{"formula": "Na₂LiTiF₆", "sg": "P2₁/c", "xc": "r2SCAN+U", "volume of the unit cell [Å³]": 227.2, "number of atoms in the cell": 20}
{"formula": "Bi₃ScS₆", "sg": "P2₁/c", "xc": "r2SCAN+rVV10", "unit cell volume [Å³]": 481.4, "number of atoms in the cell": 20}
{"formula": "Cs₂NiBr₆", "sg": "Fm-3m", "xc": "r2SCAN+rVV10", "unit cell volume [Å³]": 1145, "number of atoms in the cell": 36}
{"formula": "Ta₂Si", "sg": "I4/mcm", "xc": "PET-OMAD-S (machine-learned potential)", "unit cell volume [Å³]": 189.8, "number of atoms in the cell": 12}
{"formula": "C₂₄H₂₄FeN₆O₂Se₂", "sg": "P-1", "xc": "r2SCAN+rVV10", "unit-cell volume [Å³]": 609.5, "number of formula units Z": 1}
{"formula": "Er₆MnAl₅O₁₈", "sg": "P-1", "xc": "r2SCAN0", "cell volume V (60 atoms) [Å³]": 600.6}
{"formula": "Zn₂Ga₂Al₃", "sg": "C2/m", "xc": "MACE-MPA-0 (machine-learned potential)", "conventional cell volume (14 atoms) [Å³]": 233.8, "volume per atom [Å³]": 16.70}
{"formula": "Co₃Si", "sg": "P6₃/mmc", "xc": "PBEsol", "unit cell volume [Å³]": 82.34, "number of atoms in the cell": 8}
{"formula": "Sc₃Ni₂Zn₉", "sg": "Immm", "xc": "r²SCAN", "volume of the unit cell [Å³]": 428.1, "number of atoms in the cell": 28}
{"formula": "TiTa₂NbO₈", "sg": "Cmm2", "xc": "PET-OMat-S (machine-learned potential)", "volume of the conventional unit cell (Z = 2) [Å³]": 283.4}
{"formula": "SrAuZn3", "sg": "Fmm2", "xc": "LDA", "volume of the unit cell (Z = 4) [Å³]": 387.2, "volume per atom [Å³]": 19.36}
{"formula": "NaInS₂", "sg": "R-3m", "xc": "PET-OMat-S (machine-learned potential)", "conventional cell volume (hexagonal axes, 12 atoms) [Å³]": 259.3}